K3WO(SH)S3 (Pmn21)
functional: DFT (r2SCAN)
index of refraction for a-polarized light: 1.872
refractive index n<sub>b</sub> (E ∥ b): 1.868
refractive index n<sub>c</sub> (E ∥ c): 1.764

tetragonal AgBi<sub>2</sub>CuO<sub>2</sub>Se<sub>2</sub> (P-4m2)
functional: DFT (r2SCAN)
ordinary refractive index: 3.504
refractive index n<sub>c</sub> (E ∥ c): 3.300

monoclinic Bi<sub>2</sub>F<sub>2</sub>O<sub>9</sub>Rb<sub>2</sub>Se<sub>3</sub> (Cm)
functional: DFT (r2SCAN)
refractive index n for polarisation along θ = 63° from z, φ = 180° from x: 1.813
refractive index n for polarisation along θ = 27° from z, φ = 0° from x: 1.906
refractive index n<sub>b</sub> (E ∥ b): 1.938

monoclinic C<sub>4</sub>H<sub>7</sub>KO<sub>6</sub> (Cc)
functional: DFT (r2SCAN)
refractive index n<sub>b</sub> (E ∥ b): 1.496
refractive index n for polarisation along θ = 68° from z, φ = 0° from x: 1.511
refractive index n for polarisation along θ = 22° from z, φ = 180° from x: 1.586

rhombohedral ordered Mg<sub>0.5</sub>Zn<sub>0.5</sub>Te<sub>0.5</sub>Se<sub>0.5</sub> (R3m)
functional: r²SCAN and r²SCAN+rVV10
ordinary refractive index: 2.441
refractive index n<sub>c</sub> (E ∥ c): 2.356

Ag6TaVS8 (P-4m2)
functional: r²SCAN and r²SCAN+rVV10
ordinary refractive index: 2.233
refractive index n<sub>c</sub> (E ∥ c): 2.232

La3AlO6 (Cmc21)
functional: DFT (r2SCAN)
index of refraction for a-polarized light: 1.981
refractive index n<sub>b</sub> (E ∥ b): 1.963
refractive index n<sub>c</sub> (E ∥ c): 1.976

orthorhombic ordered Mg<sub>0.5</sub>Cd<sub>0.5</sub>Te (Pmn2<sub>1</sub>)
functional: r²SCAN and r²SCAN+rVV10
index of refraction for a-polarized light: 2.449
refractive index n<sub>b</sub> (E ∥ b): 2.435
refractive index n<sub>c</sub> (E ∥ c): 2.458

tetragonal NiRuSb<sub>2</sub>Ti<sub>2</sub> (I-42d)
functional: DFT (r2SCAN)
ordinary refractive index: 4.435
refractive index n<sub>c</sub> (E ∥ c): 4.454